## LaAuSn (space group P63mc)
r2SCAN results
shear modulus of elasticity: 36.4 GPa
E: 93.6 GPa
Poisson coefficient: 0.29
mass density: 9.54 g cm⁻³
bulk modulus: 66.7 GPa
A^U: 0.97

## V2MoPt (space group P4/mmm, tetragonal)
r2SCAN results
shear modulus of elasticity: 83.6 GPa
E: 222 GPa
Poisson coefficient: 0.33
mass density: 11.3 g cm⁻³
bulk modulus: 214 GPa
A^U: 0.66

## La5Ga (space group C2/m, monoclinic)
r2SCAN results
shear modulus of elasticity: 14.7 GPa
E: 37.5 GPa
Poisson coefficient: 0.28
mass density: 6.13 g cm⁻³
bulk modulus: 27.7 GPa
A^U: 1.3

## Ti3O (space group P-31c, trigonal)
r2SCAN results
shear modulus of elasticity: 52 GPa
E: 142 GPa

## SrCuF4 (space group I4/mcm)
r2SCAN results
shear modulus of elasticity: 28 GPa
E: 74 GPa

## SrNiRuGe2 (space group I-4m2)
r2SCAN results
shear modulus of elasticity: 54.7 GPa
E: 134 GPa
Poisson coefficient: 0.23
mass density: 7.03 g cm⁻³
bulk modulus: 74.3 GPa
A^U: 1.1

## BaCa2Ti2O7 (space group I4/mmm, tetragonal)
r2SCAN results
shear modulus of elasticity: 95.5 GPa
E: 239 GPa
Poisson coefficient: 0.25
mass density: 4.66 g cm⁻³
bulk modulus: 160 GPa
A^U: 0.02

## NiRhZnIn (space group Pmmm, orthorhombic)
r2SCAN results
shear modulus of elasticity: 68.4 GPa
E: 180 GPa
Poisson coefficient: 0.32
mass density: 9.96 g cm⁻³
bulk modulus: 165 GPa
A^U: 1.5

## CaLa2PdPt2Sn3 (space group Amm2)
r2SCAN results
shear modulus of elasticity: 43.7 GPa
E: 113 GPa
Poisson coefficient: 0.29
mass density: 9.26 g cm⁻³
bulk modulus: 91.5 GPa
A^U: 0.11

## Zr5Sn3 (space group P63/mcm, hexagonal)
r2SCAN results
shear modulus of elasticity: 59 GPa
E: 151 GPa

## Sn4AsTe7 (space group P-3m1, trigonal)
r2SCAN+rVV10 results
shear modulus of elasticity: 12.2 GPa
E: 32.9 GPa
Poisson coefficient: 0.34
mass density: 6.44 g cm⁻³
bulk modulus: 33.4 GPa
A^U: 2.5

## Sr2MnPt7P3 (space group I-4m2, tetragonal)
r2SCAN results
shear modulus of elasticity: 57.9 GPa
E: 154 GPa
Poisson coefficient: 0.33
mass density: 12.4 g cm⁻³
bulk modulus: 154 GPa
A^U: 0.26

## Ba4SrO4 (space group I4/m)
r2SCAN results
shear modulus of elasticity: 28 GPa
E: 70 GPa

## ScTe4 (space group P4/mcc, tetragonal)
r2SCAN+rVV10 results
shear modulus of elasticity: 21 GPa
E: 51 GPa

## ZnCoFe4O8 (space group R3m, rhombohedral)
r2SCAN+U results
shear modulus of elasticity: 70.0 GPa
E: 187 GPa
Poisson coefficient: 0.33
mass density: 5.27 g cm⁻³
bulk modulus: 186 GPa
A^U: 0.47
expt.: Co0.5Zn0.5Fe2O4 (alloy, Fd-3m): Young's modulus 164 GPa (polycrystal, sintered, measured density 5.19 g/cm3)

## Zn5Ga (space group Amm2, orthorhombic)
r2SCAN results
shear modulus of elasticity: 19.2 GPa
E: 52.7 GPa
Poisson coefficient: 0.37
mass density: 7.22 g cm⁻³
bulk modulus: 57.2 GPa
A^U: 2.6

## Sr3Ga2P4 (space group Pnnm)
r2SCAN+rVV10 results
shear modulus of elasticity: 34.0 GPa
E: 83.8 GPa
Poisson coefficient: 0.23
mass density: 3.92 g cm⁻³
bulk modulus: 48.5 GPa
A^U: 0.98
expt.: Sr3Ga2P4 (monoclinic, C2/c): density 3.931 g/cm³ (single crystal, 200 K, X-ray density)

## Cu6FeSbO8 (space group C2/m, monoclinic)
r2SCAN+U results
shear modulus of elasticity: 37 GPa
E: 102 GPa